ordered Sb₂S₁.₅Se₁.₅, two-dimensional (2D) nanosheet, biaxially strained in plane by +2% / DFT-PBEsol / hole mass (harmonic mean over directions) 0.393 m_e / energy relative to the unstrained cell 3.230 meV/atom / mean in-plane stress, positive in tension 0.710 N/m
open-framework Si (Si24), uniaxially strained by -0.8% along [001] / DFT-r2SCAN / hole mass (harmonic mean over directions) 0.298 m_e / energy relative to the unstrained cell 0.614 meV/atom / uniaxial stress, positive in tension -1.133 GPa; vs measured: unstrained Si (Fd-3m): hole mass 0.537 m_e
silver zinc indium selenide (AgZn₂InSe₄) [I-42m] / r2SCAN+rVV10 / hole mass (harmonic mean over directions) 0.237 m_e
SrBaH₂Br₄ [P1], P1-ordered, unlike-pair fraction 67% / DFT-r2SCAN / hole mass (harmonic mean over directions) 3.821 m_e / energy relative to the Pm order 1.873 meV/atom
Sc2Si4O11 [P-1] / HSE06+D3(BJ) (remark: doubtful) / hole mass (harmonic mean over directions) 5.429 m_e
LiSnCl3 [Pm] / SOGGA / hole mass (harmonic mean over directions) 2.272 m_e / shear modulus (Hill average) 5.20 GPa / Young's modulus (Hill average) 13.86 GPa / Poisson's ratio (Hill average) 0.332 / longitudinal speed of sound in a polycrystal 2.697 km/s
SbB₄N₅ [I-4] / DFT-PBEsol (remark: doubtful: the gap is so narrow that the bands may be inverted) / hole mass (harmonic mean over directions) 1.270 m_e
tin oxide (Sn₃O₄) [P2₁/c] / rev-vdW-DF2 / hole mass (harmonic mean over directions) 2.755 m_e
aluminum selenide (Al₂Se₃) [Pna2₁], uniaxially strained by +1.6% along [100] / DFT-r2SCAN / hole mass (harmonic mean over directions) 0.392 m_e / energy relative to the unstrained cell 1.502 meV/atom / uniaxial stress, positive in tension 1.393 GPa
Rh₄S₃OCl₄ [P3m1] / rVV10 / hole mass (harmonic mean over directions) 1.695 m_e / shear modulus (Hill average) 20.94 GPa / Young's modulus (Hill average) 53.97 GPa / elastic constant C11 130.1 GPa / elastic constant C12 37.33 GPa
LuTaO4 [I41/amd] / DFT-PBEsol / hole mass (harmonic mean over directions) 1.547 m_e / median energy of the optical transitions 8.442 eV
YK₂O₆Br [Fm-3m] / DFT-r2SCAN (remark: doubtful) / hole mass (harmonic mean over directions) 1.892 m_e
YMg₂SbO₆ [R-3] / EV93 / hole mass (harmonic mean over directions) 2.123 m_e
K5AgO2S [P4/mmm] / DFT-r2SCAN (remark: doubtful) / hole mass (harmonic mean over directions) 2.396 m_e
lutetium sulfide (Lu₂S₃) [Pnma] / DFT-PBEsol / hole mass (harmonic mean over directions) 0.527 m_e
BeMgSn2As4 [I-42m] / DFT-r2SCAN / hole mass (harmonic mean over directions) 0.138 m_e
Ba2InPO6 [Fm-3m] / OFR2 (remark: doubtful) / hole mass (harmonic mean over directions) 1.248 m_e
Zn₄CdSe₃Te₂ [Cm] / HISS (remark: doubtful) / hole mass (harmonic mean over directions) 0.474 m_e
Al₂Cu₂SeSTe₂ [C2] / DFT-PBEsol / hole mass (harmonic mean over directions) 0.303 m_e / highest zone-centre vibration of the computed cell 379.9 cm⁻¹ / energy of mixing from CuAlSTe and CuAlSeTe in the I212121 structure -1.791 meV/atom / shear modulus (Hill average) 27.91 GPa / Young's modulus (Hill average) 73.54 GPa / Poisson's ratio (Hill average) 0.317
C₂F₆Hg₂O₆S₂ [P-1], P = 1.5 GPa / optB88-vdW (remark: doubtful) / hole mass (harmonic mean over directions) 4.704 m_e
potassium sodium zinc hydride (KNa₂ZnH₅) [Immm] / DFT-PBEsol / hole mass (harmonic mean over directions) 0.461 m_e / shear modulus (Hill average) 20.24 GPa / Young's modulus (Hill average) 49.64 GPa / Poisson's ratio (Hill average) 0.226 / longitudinal speed of sound in a polycrystal 5.037 km/s
CdSiO3 [P21/c] / DFT-HSE06 (remark: doubtful) / hole mass (harmonic mean over directions) 4.320 m_e
In₂Rb₂As₂O [C2/m] / vdW-DF3-opt2 (remark: doubtful) / hole mass (harmonic mean over directions) 0.353 m_e
copper indium gallium oxide (Cu₂InGaO₄) [C2/m] / r2SCAN+rVV10 (remark: doubtful) / hole mass (harmonic mean over directions) 2.897 m_e
Zn2Al2N2SO [Pm], on the lattice of Zn2Ga2N2SO / MS1 / hole mass (harmonic mean over directions) 0.583 m_e
beta-TeO₂ [Pbca], -4.5% (001) biaxial strain, out-of-plane dimension fixed / r2SCAN+D3(BJ) (remark: doubtful) / hole mass (harmonic mean over directions) 0.827 m_e
CO₂ [P4₂/mnm] / r2SCAN+rVV10+SOC (remark: doubtful) / hole mass (harmonic mean over directions) 3.078 m_e
scandium gallium aluminum nitride (Sc₂GaAlN₄) [I-4] / SCAN / hole mass (harmonic mean over directions) 2.591 m_e
calcium cadmium tungsten oxide (Ca₂CdWO₆) [R3] / r2SCAN+D3(BJ) (remark: doubtful) / hole mass (harmonic mean over directions) 2.133 m_e
silver tantalum oxide (AgTaO₃) [Pm-3m], with the lattice vectors of KTaO₃ / BLYP / hole mass (harmonic mean over directions) 1.676 m_e / shear modulus (Hill average) 87.87 GPa / Young's modulus (Hill average) 226.2 GPa / elastic constant C11 353.6 GPa / elastic constant C12 88.42 GPa
Li2GeTe3 [Cm], Cm order / DFT-r2SCAN / hole mass (harmonic mean over directions) 0.265 m_e / highest zone-centre vibration of the computed cell 377.1 cm⁻¹ / energy relative to the Imm2 order 75.81 meV/atom
calcium aluminum selenide (Ca₃Al₂Se₆) [R3] / TASK (remark: doubtful) / hole mass (harmonic mean over directions) 3.323 m_e